Computed values

At the r²SCAN level, MgRh6Al5 [Immm] shows a cell volume of 320.9 Å³, a number of atoms in the cell of 24 and a volume per atom of 13.37 Å³. According to MACE-MPA-0 (machine-learned potential), CoCuAl2 [Imm2] (remark: doubtful: it relaxed to a cell whose proportions differ from the given one's by over 8%) has a volume of the conventional unit cell (8 atoms) of 99.06 Å³. At the r2SCANh level, Sr4TiTa3O12 [Im-3m] shows a volume of the conventional unit cell (40 atoms) of 510.4 Å³ and a volume per atom of 12.76 Å³. According to PET-MAD-S 1.6 (machine-learned potential), Zn2Sn2SSe2Te [Pmm2] has a unit-cell volume of 188.8 Å³ and a number of atoms in the cell of 8. According to r2SCAN+D3, monoclinic KClO3 has a unit-cell volume of 165.1 Å³, a number of atoms in the cell of 10 and a volume per atom of 16.51 Å³. According to r2SCAN+D3(BJ), ferroelectric NaNO2 has a unit-cell volume of 101.3 Å³ and a number of atoms in the cell of 8. According to r²SCAN, Si6C5Ge [Pmm2] has a conventional cell volume (Z = 1) of 139.7 Å³. According to r²SCAN, PrBi6Te [P4/nmm] has a conventional cell volume of 538.2 Å³ and a number of atoms in the cell of 16. According to GGA-PBEsol, LiSbS2 [I4_1/amd] has a cell volume V (Z = 4) of 314.6 Å³. According to r²SCAN, K2NaAs [F-43m] has a unit cell volume (16 atoms) of 456.5 Å³ and a volume per atom of 28.53 Å³. At the r²SCAN level, Li6Ca3MgP2N8 [P1] shows a unit cell volume of 216.6 Å³ and a number of formula units Z of 1. At the r²SCAN level, Tl5Se4 [P-3m1] shows a volume of the unit cell (Z = 1) of 261.8 Å³. At the r²SCAN level, CoNi2B [Cmcm] shows a conventional cell volume (Z = 4) of 148.0 Å³. According to PBE+D3(BJ), Ti4S6TeSe [Pm] has a unit cell volume of 240.3 Å³ and a number of formula units Z of 1. At the r²SCAN level, KBa2Nb2MoO9 [P-3m1] shows a volume of the unit cell (Z = 1) of 201.2 Å³. At the GGA-PBEsol level, MgCdZn2S4 [P3m1] shows a conventional cell volume of 170.8 Å³ and a number of formula units Z of 1. At the r²SCAN level, TiTa3B2N2 [Amm2] shows a conventional cell volume (Z = 2) of 171.4 Å³. According to PBE+U, Li5EuIn [Pnma] has a volume of the unit cell of 632.0 Å³ and a number of atoms in the cell of 28. According to r²SCAN, Th2BeSiC [P21/m] has a volume of the unit cell of 197.0 Å³ and a number of atoms in the cell of 10. According to r²SCAN, Ge2TaO6 [Pc] has a unit cell volume (Z = 8) of 1038 Å³. At the PBEsol+D3(BJ) level, Rb2Ga2As2O [C2/m] shows a unit cell volume (14 atoms) of 319.9 Å³. At the WC level, Mg2PdO4 [Cmmm] shows a cell volume V of 154.8 Å³ and a number of atoms in the cell of 14. According to r²SCAN, RbPbP [P6_3mc] has a volume of the unit cell (Z = 2) of 201.2 Å³. According to r²SCAN, TiMn6Ga2Ge4 [P6/mmm] has a conventional cell volume (Z = 1) of 182.5 Å³. At the r²SCAN level, Sc3SiTe2 [C2/m] shows a cell volume of 574.3 Å³ and a number of formula units Z of 4. According to r²SCAN, Cr7Ge [Pm-3] has a unit cell volume (8 atoms) of 93.22 Å³. At the r²SCAN level, Ag3SiI2F6 [C2/m] shows a conventional cell volume of 441.8 Å³ and a number of formula units Z of 2. At the MACE-MPA-0 (machine-learned potential) level, In2Sc4GaN7 [Imm2] shows a unit-cell volume (28 atoms) of 326.3 Å³. At the GGA-PBEsol level, CdHgZn2Te2Se2 [Cm] shows a cell volume of 449.7 Å³ and a number of formula units Z of 2. According to r²SCAN, NbMo3 [Immm] has a unit cell volume (16 atoms) of 258.4 Å³ and a volume per atom of 16.15 Å³. At the r²SCAN level, Cr2Ni3B6 [Amm2] shows a unit cell volume (22 atoms) of 174.5 Å³ and a volume per atom of 7.930 Å³. At the r²SCAN level, HfZr5N5 [C2/m] shows a cell volume V of 287.9 Å³ and a number of atoms in the cell of 22.